First-principles data

- La₆Sc₄Ga₃Al₂BO₂₄ (space group I4̄, No. 82): r2SCAN+U ΔSCF, scaled to measurement estimated energy of Ce³⁺'s lowest 4f-5d absorption 2.05 eV
- Ca₄H₅(NH)(NH₂) (space group C2/m, No. 12), site: Ca1: r2SCAN+U ΔSCF, scaled to measurement estimated energy of Ce³⁺'s lowest 4f-5d absorption 1.78 eV